| crystal | symmetry | case | theory | remark | result | measured |
|---|---|---|---|---|---|---|
| YCrTiO<sub>5</sub> | Pbam | - | r²SCAN+U | - | rms displacement at 298 K (Ti, a) 0.057 Å; rms displacement at 298 K (Ti, b) 0.060 Å; rms displacement at 298 K (Ti, c) 0.057 Å; rms displacement at 298 K (O, a) 0.083 Å; rms displacement at 298 K (O, b) 0.078 Å; rms displacement at 298 K (O, c) 0.069 Å | - |
| Ti<sub>2</sub>ZnGa<sub>3</sub> | Cmmm | - | r2SCAN meta-GGA | metallic, and in good metals electrons carry most of the heat | electronic thermal conductivity by Wiedemann Franz at 300 K 49 W/(m K); bulk over shear modulus 1.51; longitudinal sound speed 5.77 km/s; transverse sound speed 3.42 km/s; mean sound speed 3.79 km/s; Debye temperature 456 K; minimum lattice thermal conductivity 1.1 W/(m K) | - |
| potassium hydrogen selenite (KHSeO<sub>3</sub>) | P-1 | - | r2SCAN meta-GGA | - | rms displacement at 298 K (Se, a) 0.131 Å; rms displacement at 298 K (Se, b) 0.115 Å; rms displacement at 298 K (Se, c) 0.117 Å; rms displacement at 298 K (O, a) 0.155 Å; rms displacement at 298 K (O, b) 0.137 Å; rms displacement at 298 K (O, c) 0.151 Å | - |
| Zr<sub>2</sub>Pt<sub>2</sub>GaSb | I-42d | point defect H<sub>i</sub>, in the growth that favours it most | r²SCAN with HSE06 band edges | - | formation energy with Fermi level at valence band top (charge +1) 0.64 eV; formation energy with Fermi level at valence band top (charge -1) 2.61 eV | - |
| Tl<sub>2</sub>CeAcSe<sub>4</sub> | P2/m | - | HSE06 hybrid DFT | - | calculated band gap 2.10 eV | - |
| barium hexafluorosilicate (BaSiF<sub>6</sub>) | R-3m | (11-20) facet, 3.6 Å film | DFT-LDA | - | surface ionization energy 8.41 eV | - |
| In5Al3N4Sb4 | R3m | - | r2SCAN meta-GGA | - | density 5.792 g/cm³; mean distance to the nearest neighbour 2.328 Å; lattice constant a 3.484 Å; lattice constant c 98.03 Å; mean distance from the N site to its 4 nearest neighbours 2.108 Å | - |
| TiVMoTe<sub>6</sub> | Cm | - | rVV10 | - | bulk modulus 36 GPa | - |
| Ca4Au3Ga | Pmm2 | - | r2SCAN meta-GGA | - | formation energy -0.75 eV per atom | - |
| cubic Sc2O3 | Ia-3 | Zr on Sc's site | r2SCAN meta-GGA | - | transition level above valence band (+1/-1) 4.38 eV | - |
| GaSe monolayer on a Sn(101) electrode | - | - | r²SCAN+rVV10 | - | unrelaxed work of separation 0.287 J/m²; spacing 3.386 Å; work function of the contact 4.141 eV; change of vacuum level on adding the sheet -0.049 eV | - |
| yttrium diboride (YB<sub>2</sub>) | I4/mmm | - | HSE03 | - | calculated band gap 0.00 eV | YB2 (phase not stated): band gap 0 eV (metallic, no gap) |
| Sc<sub>8</sub>PtAl<sub>2</sub> | Immm | - | r2SCAN meta-GGA | - | largest spin moment within a sphere 0.53 μB | - |
| uzonite (tetraarsenic pentasulfide) | - | at 2 GPa | mTASK | - | calculated band gap 2.49 eV | - |
| crystalline Hf<sub>3</sub>ScN<sub>4</sub> on amorphous Al<sub>2</sub>O<sub>3</sub> | - | - | r²SCAN with HSE06 band edges | a learned potential made the glass; doubtful | hole barrier 5.351 eV | - |
| HgBe<sub>2</sub>S<sub>2</sub>Te | P3m1 | - | r2SCAN meta-GGA | - | calculated band gap 0.00 eV | - |
| Cu5Zn6 | Immm | - | r2SCAN meta-GGA | - | mean Bader basin volume (Cu) 12.8 Å³; mean Bader basin volume (Zn) 13.2 Å³ | - |
| chalcopyrite magnesium silicon arsenide | - | - | r²SCAN+rVV10 | - | magnetic moment 0.00 μB per atom | - |
| francisite-type BiCu<sub>3</sub>O<sub>2</sub>(SeO<sub>3</sub>)<sub>2</sub>I | - | at 300 K | r²SCAN+rVV10 | - | cubic forces at classical thermal displacements percent of harmonic 17; four phonon percent of heat carrying phonons scattering 14; tunnelling percent of conductivity 14 | - |
| Sr2CoMoO6 | P-1, triclinic | - | r²SCAN+U | - | nearest neighbours (Mo–O) 1.91 Å; nearest neighbours (Co–O) 2.07 Å; nearest neighbours (Sr–O) 2.53 Å | - |
| CaW2B6 | Immm | - | r2SCAN meta-GGA | - | permittivity at 633 nm (ε1) 1.6; permittivity at 633 nm (ε2) 15 | - |
| Al<sub>2</sub>Cr<sub>4</sub>Se<sub>9</sub> | P-3c1 | - | r2SCAN meta-GGA | - | electrons per atom (filled shells, Al 3p) 1.7; electrons per atom (filled shells, Cr 3d) 4.7; band centre from the valence band top (filled shells, Cr 3d) -2.32 eV; electrons per atom (filled shells, Se 4p) 4.6; band centre from the valence band top (filled shells, Se 4p) -2.96 eV | - |
| GaInAsBi | P3m1 | - | DFT (PBEsol) | - | calculated band gap 0.00 eV | - |
| Ba<sub>2</sub>Pd<sub>2</sub>TeSeO<sub>12</sub> | C2 | - | DFT (PBEsol) | - | electron effective mass 1.42 electron masses | - |